{"formula": "tetragonal SrRu₂P₂", "sg": "I4/mmm", "xc": "PBEsol", "volume of the conventional unit cell (10 atoms) [Å³]": 177.5}
{"formula": "tetragonal Pb₄MnSe₂Te₃", "sg": "I4mm", "xc": "r2SCAN+rVV10", "remark": "not the ground state", "unit cell volume (20 atoms) [Å³]": 607.9}
{"formula": "cubic RuNiCuGa", "sg": "F4̄3m", "xc": "HSE06", "unit cell volume (Z = 4) [Å³]": 197.6}
{"formula": "orthorhombic CsPbBi", "sg": "Imm2", "xc": "r2SCAN+rVV10", "unit cell volume (12 atoms) [Å³]": 502.6}
{"formula": "Ag5Li3", "sg": "P4/mmm", "xc": "r2SCAN+D3(BJ)", "unit-cell volume [Å³]": 136.1, "number of formula units Z": 1}
{"formula": "Nb3B4", "sg": "Immm", "xc": "r2SCAN", "unit cell volume (Z = 2) [Å³]": 146.4}
{"formula": "tetragonal Ta₂Mn₃Al", "sg": "P4/mmm", "xc": "optB86b-vdW", "unit-cell volume (6 atoms) [Å³]": 81.55, "volume per atom [Å³]": 13.59}
{"formula": "orthorhombic barium dititanate", "sg": "Pmmn", "xc": "WC", "conventional cell volume [Å³]": 233.1, "number of formula units Z": 2}
{"formula": "β-indium monoselenide", "xc": "LDA", "cell volume V (Z = 4) [Å³]": 222.3}
{"formula": "tetragonal Cr₆RuCoN₂", "sg": "P4/mmm", "xc": "SevenNet-l3i5 (machine-learned potential)", "cell volume (Z = 1) [Å³]": 107.5, "volume per atom [Å³]": 10.75}
{"formula": "trigonal HfWC", "sg": "P3m1", "xc": "PBEsol", "unit cell volume (3 atoms) [Å³]": 41.33, "volume per atom [Å³]": 13.78}
{"formula": "MgTlI3", "sg": "P21/m", "xc": "r2SCAN+rVV10+SOC", "volume of the conventional unit cell (Z = 2) [Å³]": 367.5}